r²SCAN gives Li$_{4}$CuCl$_{5}$ (space group R3m, No. 160) a hole conductivity effective mass (directional harmonic mean) of 1.730 m_e. HSE predicts that the random-alloy phase of AgAl$_{0.9}$In$_{0.1}$O$_{2}$ (space group R$\bar{3}$m, No. 166) has a calculated fundamental gap including spin–orbit effects of 2.66 eV, a lowest direct bandgap E$_{g}$^dir at the computed k-points of 4.18 eV and a calculated E$_{g}$ bowing factor of 0.23 eV. PBEsol+D3 predicts that CaLa2O4 (space group Cmcm) has an effective mass of electrons of 0.98 m_e. MACE-MPA-0 (machine-learned potential) gives the (110) surface of MgAg2Cu (space group Fm-3m) (11.1 Å film) a specific surface energy of 0.82 J/m2. r2SCAN+rVV10 shifted to the HSE06 gap gives GaPSe$_{4}$ (space group I$\bar{4}$, No. 82) a calculated offset of the absorption onset above the band gap of 0.75 eV, a direct absorption edge (α = 10 μm⁻¹) of 3.21 eV, a direct contribution to the absorption coefficient at 589 nm of 0.00 per μm and an ideal solar cell efficiency for a 0.5 μm thick absorber with direct absorption only of 3.8 %. HSE06+SOC gives electron transport in Na$_{3}$MoO$_{3}$F$_{3}$ (space group R3, No. 146) a Seebeck coefficient S at T = 900 K and doping concentration 1e+18 cm⁻³ of -765 μV K⁻¹, a Seebeck coefficient S at T = 900 K and doping concentration 1e+19 cm⁻³ of -567 μV K⁻¹, a Seebeck coefficient S at T = 900 K and doping concentration 1e+20 cm⁻³ of -369 μV K⁻¹ and a Seebeck coefficient S at T = 900 K and doping concentration 1e+21 cm⁻³ of -174 μV K⁻¹. r2SCAN+rVV10 with HSE06 band edges predicts that a Li atom occupying a Mg lattice site (LiMg) in ordered Mg$_{0.5}$Cd$_{0.5}$Te (space group Pmc2$_{1}$, No. 26) (in the growth regime where the defect forms most readily) has a charge-state +1 formation energy (E$_{F}$ at the VB maximum) of 1.06 eV, a charge-state 0 formation energy (E$_{F}$ at the VB maximum) of 1.14 eV and a charge-state -1 formation energy (E$_{F}$ at the VB maximum) of 1.39 eV. PBEsol+DMFT predicts that C38-type MnAlGe (ε$_{biax}$ = -2.25% in the (001) plane, all other strains zero) has a maximum PM-phase persistent d-shell moment of 1.724 μB and a largest unscreened (instantaneous) d-shell local moment of 2.429 μB.